Computed values

K₇Fe₂F₁₁ in #65 by r²SCAN+U => magnetic moment 0.00 μB/formula unit
Ti₉Fe₂Ru₁₈B₈ in #127 by r2SCAN meta-GGA => magnetic moment 0.00 μB/formula unit
Hg₂As₃P in #6 by r2SCAN meta-GGA => magnetic moment 0.00 μB/formula unit
MgZn₂Cl₆ in #24 by r²SCAN+rVV10 => magnetic moment 0.00 μB/formula unit
Ca₅Sb₃ in #193 by r2SCAN meta-GGA (remark: the magnetic order is undecided) => magnetic moment 0.94 μB/formula unit
K₃FeAs₂O₆ in #164 by r²SCAN+U => magnetic moment 0.00 μB/formula unit
SrCaFeGeO6 in I-4m2 by PBEsol+SOC (remark: another spin order may be lower) => magnetic moment 3.49 μB/formula unit
Ni2Te3Se in P63mc by r²SCAN+rVV10 => magnetic moment 0.00 μB/formula unit
BaSrCaP2 in P3m1 by r²SCANh => magnetic moment 0.00 μB/formula unit
Rb2MgSiS4 in I-4 by r²SCAN+rVV10 => magnetic moment 0.00 μB/formula unit
Co13Ni2 in P-1 by r2SCAN meta-GGA => magnetic moment 26.53 μB/formula unit
rhombohedral Al4C3 in R-3m by r2SCAN meta-GGA => magnetic moment 0.00 μB/formula unit
ZrOSe in #198 by r2SCAN meta-GGA => magnetic moment 0.00 μB/formula unit
V₂IrTe₆ in #12 by DFT (PBEsol) (remark: other calculations of this phase find no net moment) => magnetic moment 2.95 μB/formula unit
FePS₃ in #12 by r²SCAN+rVV10 => magnetic moment 0.00 μB/formula unit
Sr2La6Cu3TiO16 in Cmmm by r²SCAN+U => magnetic moment 0.00 μB/formula unit